According to r2SCAN+rVV10, B1 C3 S1 Si3 (P-3m1, No. 164) has a formation enthalpy of -0.3 eV/atom.
According to r2SCAN+SOC, chalcopyrite-type zinc tin antimonide (+1.5% equibiaxial strain in (110), other strain components zero) has an elastic strain energy of 4.839 meV per atom and a mean biaxial stress (tension positive) of 1.593 GPa.
According to r2SCAN+SOC, ordered W0.25Mo0.75Se2 (P-6m2, No. 187) (remark: The undoped crystal's own electrons and holes change the coefficient by 10 μV/K or more up to 10¹⁸ per cm³ at 900 K, and the second set's often at heavier doping and lower temperature too. Those values hang on the gap, and on giving electrons and holes the same relaxation time. r2SCAN usually makes a gap too narrow) has a S_undoped(600 K) of -146 μV/K and a S_undoped(900 K) of -67 μV/K.
At the r2SCAN+rVV10 level, Ba2 Cs3 Pa1 Te6 (C2/m, No. 12) shows an electric field gradient (EFG) V_zz at barium nuclei of 3.59 ×10²¹ V/m², an EFG asymmetry (Ba) of 0.27, an absolute value of the nuclear quadrupole coupling constant of barium of 20.5 MHz, a highest pure quadrupole resonance frequency of barium of 10.4 MHz, an electric field gradient (EFG) V_zz at protactinium nuclei of 0.96 ×10²¹ V/m² and an EFG asymmetry (Pa) of 0.50.
At the r2SCAN+U level, Cu1 Ir2 O6 (P321, No. 150) shows a magnetic moment per atom of 0.3 μB per atom.
According to revPBE, ZnTe (F-43m) has a v_L of 3.59 km s⁻¹, a v_T of 2.02 km s⁻¹ and a Debye temperature θ_D of 213 K. Experimentally, it has a longitudinal speed of sound of 3.8 km/s (298 K) and a Debye temperature of 219.3 K (calorimetric, extrapolated to 0 K).
According to r2SCAN, Ga1 Sr2 Zn3 (Fmmm, No. 69) has an electric field gradient (EFG) V_zz at gallium nuclei of 5.03 ×10²¹ V/m², an EFG asymmetry (Ga) of 0.18, an absolute value of the nuclear quadrupole coupling constant of gallium of 20.8 MHz and a highest pure quadrupole resonance frequency of gallium of 10.4 MHz.
At the HSE06 level, Pd3 W1 (Pm-3n, No. 223) shows a compression modulus of 248 GPa.
According to HSE06+SOC, the SiGe (Ge content 37.5%)/Ge heterojunction, pseudomorphic on Si0.625Ge0.375(001) has a conduction band lineup (second layer measured from the first layer) of 0.313 eV, a valence band lineup (first layer measured from the second layer) of -0.654 eV, a calculated energy gap of the first layer of 0.990 eV and a calculated energy gap of the second layer of 0.649 eV.
At the r2SCAN level, Ir6 Nb1 Zr1 (P4/mmm, No. 123) shows a cell volume per atom of 15 Å3/atom.
According to PET-OMat-S (machine-learned potential), Ag1 Ba6 Mg1 (I4/mmm, No. 139) has a formation enthalpy of -0.1 eV/atom.
At the r2SCAN+U level, the (010) surface of FeTaO4 (P2/c) (ending in 2 O over Fe) shows a Fe magnetic moment (topmost sites, within atomic spheres) of 3.82 μB.
According to rev-vdW-DF2, a 2D sheet of 2H-cadmium(II) iodide (4-layer stack) has a conduction band minimum below the vacuum level of 4.2 eV.
According to r2SCAN+rVV10 with HSE06 band edges, I4/mmm RbAgO(110) on a P42/mnm SnO2(101) substrate has a valence band lineup (film measured from the substrate) of 0.328 eV and a conduction band lineup (film measured from the substrate) of 0.356 eV.
At the r2SCAN+rVV10 level, Fe2 O3 Se1 Si1 (Cmcm, No. 63) shows a ρ of 4.08 g cm⁻³, a ΔE vs. competing phases of 104 meV per atom and an E_coh of 5.44 eV/atom.
At the r2SCAN level, the (11-20) surface of MgCu3 (R-3m) shows a work function φ of 4.1 eV.
At the r2SCAN+U level, Fe1 O9 Sb2 Sr3 (C2/m, No. 12) shows a Fe 3d PDOS per atom integrated over occupied states of 6.1, a normalized first moment of the occupied Fe 3d projected density of states about E_F of -3.60 eV, a Sb 5s PDOS per atom integrated over occupied states of 0.6, a normalized first moment of the occupied Sb 5s projected density of states about E_F of -10.21 eV, a Sb 5p PDOS per atom integrated over occupied states of 1.1 and a normalized first moment of the occupied Sb 5p projected density of states about E_F of -6.89 eV.
At the r2SCAN level, Ba2 Cu2 La1 O8 Ta1 (P4/mmm, No. 123) shows an absolute value of the spin moment μ_S at the Cu site (SOC included) of 0.51 μB.
According to GFN1-xTB (tight binding), Ga5 In1 P5 Sb1 (P3m1, No. 156) (lattice fixed to that of InGa5As5Sb) has a lowest optical-branch frequency at the BZ center (negative for an imaginary mode) of 32.03 cm^-1.
At the r2SCAN+rVV10 shifted to the HSE06 gap level, C16H14N2S3 (P-1, No. 2) shows a refractive index in the long-wavelength limit of 1.87, a clamped-ion dielectric permittivity ε(∞) of 3.48, a refractive index at a wavelength of 589 nm of 1.92, a Δn(λ → ∞) of 0.191, a birefringence Δn at 589 nm of 0.223 and an Abbe number (ν_d) of 20.
According to r2SCAN, Cu3PS4 (copper thiophosphate) (Pmn21, No. 31) has a VBM shift per unit temperature at 300 K excluding lattice expansion of 0.01 meV/K, a zero-point renormalization of the valence band maximum at fixed lattice parameters of 19 meV and a VBM renormalization at 300 K without thermal expansion of 16 meV.
According to r2SCAN+U, K2 Mn1 O8 Sn3 (R3m, No. 160) has an E(VB) − E(VB−1) in the spin channel of the valence-band maximum of 0.13 eV.
According to r2SCAN, CdZn3O4 (Pmn21) has a frequency of the highest polar LO mode of 553 cm^-1.
According to vdW-DF-cx, Sn4SiGe3 (Pmm2) (remark: doubtful: it includes the strain energy of another functional's geometry) has a formation enthalpy of 0.1 eV/atom.
According to HSE06, C10H11NOS (P-1) has a calculated bandgap energy of 4.8 eV.
At the r2SCAN level, Ag8 Cr1 (I4/mmm, No. 139) (remark: without LO-TO splitting) shows a maximum zone-center phonon frequency (no LO-TO splitting) of 176 cm^-1.
At the r2SCAN with HSE06 band edges level, a crystalline Mo3Pt gate electrode on Al2O3, with 2 O/nm² at the interface (remark: a learned potential made the glass; doubtful) shows a p-type Schottky barrier of 4.035 eV.
At the r2SCAN+rVV10 level, TaS2/ML MoSe2 shows an energy per unit area to separate the interface into unrelaxed slabs of 0.367 J/m2, a vertical separation d_z at the interface of 3.16 Å, a contact work function of 6.13 eV and a shift of the vacuum level caused by the 2D overlayer of -0.546 eV.
At the HSE06 level, Cl4 La1 Li1 (I41/a, No. 88) shows a calculated E_g (direct) of 6.32 eV and a calculated band gap with SOC of 6.11 eV.
At the r2SCAN+rVV10 with HSE06 band edges level, interstitial tellurium in Be1 Te2 Zn1 (Pmn21, No. 31) (remark: further charges may be stable) shows a ZPL (h⁺ capture at q = -2) of 2.20 eV, a relaxation energy for hole capture in charge state -2 of 0.50 eV, a luminescence band maximum for radiative capture of a hole by the defect with charge -2 of 1.70 eV and a luminescence band width at 300 K for capture of a hole by the defect with charge -2 of 0.39 eV.
According to r2SCAN+rVV10, In2 Te8 Zn5 (I-4m2, No. 119) has an E_hull of 10 meV per atom, an E_coh of 2.74 eV/atom, a ρ of 5.70 g cm⁻³ and a SOC-corrected formation energy of -0.487 eV/atom.
At the r2SCAN level, Co1 La1 Si3 (I4mm, No. 107) shows an average on-site force constant of La of 147 N/m, an average on-site force constant of Co of 200 N/m and an average on-site force constant of Si of 125 N/m.